DFT results

Q: What does r2SCAN with HSE06 band edges give for Zn on InGaAs2(001) (remark: this method failed a lab check: a barrier's change between two contacts on one III–V crystal; this method failed a lab check: a barrier's change between two nitrides or other such compounds on Si or Ge)?
A: The electron barrier is 0.01 eV and the hole barrier is 0.51 eV.